| Formula | Space group | Method | Energy of formation [eV/atom] |
|---|---|---|---|
| ScKSe2 | R3m | DFT (PBEsol) | -1.51 |
| Mn2CoSn | F-43m | hybrid DFT (HSE06) | 0.03 |